At the r2SCAN meta-GGA level, LaNi<sub>4</sub>Pd<sub>8</sub> in I4/mmm shows an energy above hull (E<sub>hull</sub>) of 27 meV atom⁻¹, a cohesive energy of 4.51 eV atom⁻¹, an electronic DOS g(E<sub>F</sub>) of 0.73 per eV per atom, a Sommerfeld constant without mass enhancement of 22.5 mJ/(mol K²) and a calculated density of 10.42 g/cm³.